Calculated properties

DFT-r2SCAN gives Ti4GaN2 [P63/mmc] (remark: the magnetic order is undecided) a total spin moment of 0.00 μB/formula unit. SCAN gives Co3Mn2Ge [P-3m1] a total spin moment of 9.03 μB/formula unit.